Computed values

Compound, Space group, Theory, net magnetization [μB per atom]
ThSn, Fm-3m, r2SCAN meta-GGA, 0.0
MnSn2F6, Ccc2, r2SCAN meta-GGA, 0.0
Ge1 Ni1 V1, "Pnma, #62", r2SCAN meta-GGA, 0.0
Al3 Fe1 O6, "Pna21, #33", r2SCAN+U, 0.0
YbSb2O4Cl, P21/c, r2SCAN meta-GGA, 0.0
Ca1 O5 Sn2, "Cmcm, #63", r2SCAN meta-GGA, 0.0
Mn2 O7 P1 V1, "Cm, #8", PBE0, 0.9
Mg2InNbO6, R3, r2SCAN meta-GGA, 0.0
Sb, "P-3m1, #164", r2SCAN+rVV10, 0.0
Na2 O6 Ti1 U1, "P21/c, #14", r2SCAN meta-GGA, 0.0
Cl3 Th1, "P63/m, #176", HSE06 hybrid DFT, 0.0
F6 Mn1 Rb2 V1, "Fm-3m, #225", DFT (PBE), 0.2